YAg2Si2 (space group I4/mmm), dilute Sr solute
functional: r²SCAN
remark: it replaces Y
E_sol at the solubility limit: 0.13 eV
solute-induced volume change: 7.9 Å³ per solute atom

Be3AlH9 (space group Cc)
functional: r²SCAN
E_f: -0.05 eV per atom

HgCd4Se5 (space group R3m), (11-20) surface, ending in HgCd4Se5 over HgCd4Se5, from the bulk band edges
functional: HSE
E_vac − E_VBM: 6.05 eV

α-Al₂BaGe₂
functional: r²SCAN
zz component of the Ba electric-field-gradient tensor in its principal axis system: -3.87 ×10²¹ V/m²
η of the EFG at Ba: 0.63
size of the Ba NMR quadrupolar coupling CQ: 22.1 MHz
highest nuclear quadrupole resonance frequency of barium: 11.8 MHz

Hg₃OCl₄ (space group P2₁3), 300 K
functional: r²SCAN
median free path ℓ of the phonons that carry heat: 12 nm
median group speed of heat-conducting phonon modes: 1.1 km s⁻¹
median relaxation time of heat-carrying phonons: 12 ps

CH3NdO7S (space group P43)
functional: r²SCAN+rVV10
electron band mass: 6.60 m0

PbFeP2O7 (space group P21/c)
functional: r²SCAN+U
E_f: -2.25 eV per atom

Sn₄Ge₅Si₇ (space group Cm), phosphorus dopant on a silicon site (PSi) (site 1 of 7), substitution level 1/14
functional: PET-MAD-S 1.6 (machine-learned potential)
substitution energy E_sub: 0.01 eV

Sr2FeGaO5 (space group Cmc21)
functional: r²SCAN+U
one-dimensional rms displacement of Sr atoms at 298 K: 0.082 Å
one-dimensional rms displacement of Fe atoms at 298 K: 0.078 Å
one-dimensional rms displacement of Ga atoms at 298 K: 0.074 Å
one-dimensional rms displacement of O atoms at 298 K: 0.088 Å

Ag2WS4 (space group I-42m), +1% uniaxial strain along [100]
functional: rVV10
frequency of the lowest Γ-point optical mode (negative values denote imaginary frequencies): 41.68 cm^-1

Sr2V2O7 (space group C2/m), Eu on Sr's site, in the growth that favours it most
functional: r²SCAN with HSE06 band edges
defect formation energy at mid-gap: -0.03 eV

ZrP₂O₆F₂ (space group P-3m1)
functional: r²SCAN and r²SCAN+rVV10
highest longitudinal-optic (LO) polar mode frequency: 1291 cm^-1

CaFe₂O₁₀P₂ (space group Fddd)
functional: r²SCAN+U
E_f: -2.19 eV per atom

Ga₄N₃P, (11-20)-oriented film, film thickness ~8 Å, plane indexed on the ordered lattice
functional: HSE12
remark: doubtful: this k-mesh is coarse for a metal
E_vac − E_VBM: 5.37 eV

Y₄Rh₃Au intermetallic (space group P4/mmm)
functional: r²SCAN
calculated band gap with SOC: 0.00 eV

NiPdAl intermetallic (space group P4/nmm)
functional: r²SCAN
B0: 169 GPa

La₂Rh₃Zn intermetallic (space group P6₃/mmc), (10-10) slab, 14.5-Å-thick slab
functional: rev-vdW-DF2
electron work function: 3.09 eV

HfNiRhCu intermetallic (space group Pmmm)
functional: r²SCAN
product of resistivity and electron mean free path along the least favourable axis: 41.2 ×10⁻¹⁶ Ω m²

SrMg₂P₂O₈ (space group P-3)
functional: r²SCAN
lattice vibrational free energy at 50 K: 88 meV atom⁻¹
lattice vibrational free energy at 100 K: 86 meV atom⁻¹
lattice vibrational free energy at 200 K: 77 meV atom⁻¹
lattice vibrational free energy at 298 K: 61 meV atom⁻¹
lattice vibrational free energy at 600 K: -19 meV atom⁻¹
lattice vibrational free energy at 1000 K: -176 meV atom⁻¹

Sc₂MgPt₂ intermetallic (space group P4/mbm)
functional: r²SCAN
electronic density of states at the Fermi level N(EF): 0.78 per eV per atom

Sn₂PtSe₆ (tin platinum selenide) (space group P-31m), neutral antisite selenium on the tin sublattice (SeSn), 27-atom simulation cell
functional: HISS
calculated maximum gap around the Fermi energy: 1.545 eV
calculated energy of the lowest unoccupied state relative to the highest occupied state: 1.545 eV

Ti₅WRu₄ intermetallic (space group P4/mmm), at 8 GPa
functional: PBEsol+DMFT
maximum long-time d-shell magnetic moment in the paramagnetic phase: 0.066 Bohr magnetons
max. instantaneous d moment: 1.580 Bohr magnetons
quasiparticle mass renormalization: 1.086

Ga₃Cu₃Se₂Te₄ (space group C2), cadmium dopant on a copper site (CdCu) (site 1 of 3), substitution level 1/6
functional: r²SCAN
calculated maximum gap around the Fermi energy: 0.368 eV
calculated energy of the lowest unoccupied state relative to the highest occupied state: 0.000 eV

CuCoCl₃ (copper cobalt chloride) (space group C2/m)
functional: r²SCAN+U+rVV10
E_f: -0.78 eV per atom